Calculated properties

Task: estimate the rev-vdW-DF2 result for hexagonal ZnAl2GeO6 (P-6m2).
Answer: unit cell volume (10 atoms) 105.7 Å³

Task: estimate the DFT (r2SCAN) result for Ir8Cu (I4/mmm).
Answer: unit cell volume (Z = 2) 252.4 Å³ and volume per atom 14.02 Å³

Q: What does SevenNet-l3i5 (machine-learned potential) give for monoclinic CdIn2Se2Te2 (C2)?
A: The unit cell volume is 476.8 Å³, the number of formula units Z is 2 and the volume per atom is 34.06 Å³.

Task: estimate the DFT (r2SCAN) result for Sc3NTe3 (P21/c).
Answer: unit cell volume (28 atoms) 680.1 Å³

Task: estimate the r²SCANh result for Ag2MgGeSe4 (I-4).
Answer: unit cell volume (Z = 2) 412.5 Å³

Task: estimate the optB86b-vdW result for tetragonal Y3Ge2 (P4/mbm).
Answer: unit cell volume 240.0 Å³ and number of atoms in the cell 10

Task: estimate the PET-MAD-S 1.6 (machine-learned potential) result for T′-La2CuO4 (I4/mmm).
Answer: unit cell volume 199.0 Å³ and number of formula units Z 2

Task: estimate the MACE-MPA-0 (machine-learned potential) result for wolframite InTaO4.
Answer: unit cell volume (Z = 2) 150.5 Å³